U2Co2Al (P4/mbm) | r²SCAN | hull distance 118 meV atom⁻¹ | E_coh 4.94 eV per atom | total density of states (TDOS) at EF 0.82 per eV per atom | γ_band 9.70 mJ/(mol K²) | theoretical density 12 g/cc | E_form (SOC) -0.219 eV per atom [experiment: density 11.85 g/cm³ (U3Si2 type, X-ray density)]
Ti4Mo3Rh (Pmmm) | r²SCAN | hull distance 65 meV atom⁻¹ | E_coh 5.41 eV per atom | total density of states (TDOS) at EF 1.16 per eV per atom | γ_band 21.84 mJ/(mol K²) | theoretical density 7.86 g/cc
Y2TaPt4Ga3 (P-4m2) | r²SCAN | hull distance 81 meV atom⁻¹ | E_coh 5.70 eV per atom | total density of states (TDOS) at EF 0.68 per eV per atom | γ_band 16.0 mJ/(mol K²) | theoretical density 12.01 g/cc | E_form (SOC) -0.952 eV per atom
SrScZn4 (P6/mmm) | r²SCAN | hull distance 0.0 meV atom⁻¹ | E_coh 2.33 eV per atom | total density of states (TDOS) at EF 0.45 per eV per atom | γ_band 6.42 mJ/(mol K²) | theoretical density 5.24 g/cc
CaLa4Ga5 (P4/mmm) | r²SCAN | hull distance 90 meV atom⁻¹ | E_coh 3.79 eV per atom | total density of states (TDOS) at EF 0.50 per eV per atom | γ_band 11.8 mJ/(mol K²) | theoretical density 5.95 g/cc
ScCoZn3 (P-1) | r²SCAN | hull distance 102 meV atom⁻¹ | E_coh 2.82 eV per atom | total density of states (TDOS) at EF 0.51 per eV per atom | γ_band 5.95 mJ/(mol K²) | theoretical density 6.65 g/cc
Hf2RuAl3 (R-3m) | r²SCAN | hull distance 19 meV atom⁻¹ | E_coh 5.60 eV per atom | total density of states (TDOS) at EF 0.74 per eV per atom | γ_band 10.44 mJ/(mol K²) | theoretical density 8.95 g/cc | E_form (SOC) -0.638 eV per atom
Y2RuAg2 (I4/mmm) | r²SCAN | hull distance 0.0 meV atom⁻¹ | E_coh 4.41 eV per atom | total density of states (TDOS) at EF 0.40 per eV per atom | γ_band 4.75 mJ/(mol K²) | theoretical density 7.98 g/cc